Calculated properties

compound; space group; system; functional; result
Sc2H2FBr3; P3m1; +4.5% shear strain between [11-20] and [0001]; evGW@r2SCAN; calculated direct gap Eg,dir 5.932 eV
KSnH3; P2_1/m, monoclinic; -; DFT-HSE06; calculated energy gap 2.61 eV